{"formula": "BaCaPd4Si4", "sg": "C2", "case": "(110) surface", "xc": "r2SCAN", "E_surf [J m-2]": 0.94}
{"formula": "Sc2SSe2", "sg": "C2/m", "xc": "r2SCAN", "formation energy from the elements [eV per atom]": -2.05}
{"formula": "In2S2Se", "sg": "I41md, No. 109", "xc": "r2SCAN", "lowest Γ-point phonon frequency excluding acoustic modes (imaginary reported as negative) [cm-1]": 36.55, "κl,avg (300 K) [W m-1 K-1]": 1.700, "300 K lattice thermal conductivity (LTC) transverse to the c axis [W m-1 K-1]": 1.755, "κph ∥ c at 300 K [W m-1 K-1]": 1.592, "isotopically pure lattice thermal conductivity κ_pure at 300 K, averaged over x, y and z [W m-1 K-1]": 1.708}
{"formula": "dibarium germanate (Ba2GeO4)", "sg": "P21/c, No. 14", "case": "Ge-site Fe (Fe_Ge)", "xc": "r²SCAN with HSE06 band edges", "remark": "further charges may be stable", "emission FWHM at 300 K for electron capture in charge state 0 [eV]": 0.79}
{"formula": "CuDy3O", "sg": "Cmcm, No. 63", "xc": "r2SCAN", "volume [Å³/atom]": 19.9}
{"formula": "ScCeNa2Cl8", "sg": "P2/m, No. 10", "xc": "r²SCAN+U", "abs(CQ) for Sc [MHz]": 15.8, "highest pure quadrupole resonance frequency of scandium [MHz]": 3.37}
{"formula": "V4P2N", "sg": "Pbam, No. 55", "xc": "r2SCAN", "volume [Å³/atom]": 11.8}
{"formula": "GeO2", "case": "Al migration by the interstitial mechanism, rutile, charge +3", "xc": "HSE06", "remark": "this method missed its lab check", "energy barrier to migration along [0 0 1] [eV]": 0.53}